Calculated properties

r2SCAN run on TiRu₃B₂ (Pm) finished: formation energy = -0.6 eV per atom
r²SCAN+rVV10 with HSE06 band edges run on Cs₂Se₃ (010) (Cmc2₁) on NaCl (100) (Fm3̄m) finished: valence offset (film less substrate) = 3.17 eV, conduction offset (film less substrate) = -1.88 eV